{"compound": "Be₃In₂Te₄", "space_group": "I4̄m2", "method": "r2SCAN, harmonic", "upper bound of the lowest-frequency phonon gap divided by its lower bound (r²SCAN calculation, 1 without a gap)": 2.40, "r2SCAN zero-point vibrational energy [meV atom⁻¹]": 38.6, "S_vib(298 K, r2SCAN) [J/(mol K)]": 312.3}
{"compound": "Ta₇Re₄B₄", "space_group": "Immm", "method": "r2SCAN, harmonic", "upper bound of the lowest-frequency phonon gap divided by its lower bound (r²SCAN calculation, 1 without a gap)": 2.15, "r2SCAN zero-point vibrational energy [meV atom⁻¹]": 52.1, "S_vib(298 K, r2SCAN) [J/(mol K)]": 375}
{"compound": "cubic TaC", "method": "r2SCAN, harmonic", "upper bound of the lowest-frequency phonon gap divided by its lower bound (r²SCAN calculation, 1 without a gap)": 3.13, "r2SCAN zero-point vibrational energy [meV atom⁻¹]": 68.9, "S_vib(298 K, r2SCAN) [J/(mol K)]": 42.6, "experimental value": "standard entropy = 42.37 J/(mol K) (298 K)"}
{"compound": "Lu₂Ta₃N₄", "space_group": "P6₃/mmc", "method": "r2SCAN, harmonic", "upper bound of the lowest-frequency phonon gap divided by its lower bound (r²SCAN calculation, 1 without a gap)": 2.21, "r2SCAN zero-point vibrational energy [meV atom⁻¹]": 60.3, "S_vib(298 K, r2SCAN) [J/(mol K)]": 201.6}
{"compound": "IrBe", "space_group": "P6̄m2", "method": "r2SCAN, harmonic", "upper bound of the lowest-frequency phonon gap divided by its lower bound (r²SCAN calculation, 1 without a gap)": 1.60, "r2SCAN zero-point vibrational energy [meV atom⁻¹]": 53.0, "S_vib(298 K, r2SCAN) [J/(mol K)]": 49.6}
{"compound": "Ag3Al", "space_group": "P63/mmc", "method": "r2SCAN, harmonic", "upper bound of the lowest-frequency phonon gap divided by its lower bound (r²SCAN calculation, 1 without a gap)": 1.038, "r2SCAN zero-point vibrational energy [meV atom⁻¹]": 23.7, "S_vib(298 K, r2SCAN) [J/(mol K)]": 159.6}
{"compound": "AgBeCdInPo₄", "space_group": "I4̄", "method": "r2SCAN, harmonic", "upper bound of the lowest-frequency phonon gap divided by its lower bound (r²SCAN calculation, 1 without a gap)": 1.08, "r2SCAN zero-point vibrational energy [meV atom⁻¹]": 21.9, "S_vib(298 K, r2SCAN) [J/(mol K)]": 381.6}